Calculated properties

Q: What does PBEsol+DMFT give for Ti2ZrMoSe8 (space group P2/m)?
A: The electronic heat capacity coefficient γ is 21.56 mJ/(mol K²).

Task: estimate the PBEsol+DMFT result for CaMn2P2 (space group I4/mmm) (+1% biaxial strain in the (001) plane, other dimensions held).
Answer: electronic heat capacity coefficient γ 45.125 mJ/(mol K²)

Task: estimate the PBEsol+DMFT result for CrIr3 (space group Pm-3m).
Answer: electronic heat capacity coefficient γ 17.720 mJ/(mol K²)

Task: estimate the PBEsol+DMFT result for Pd3Au (space group R-3m).
Answer: electronic heat capacity coefficient γ 17.324 mJ/(mol K²)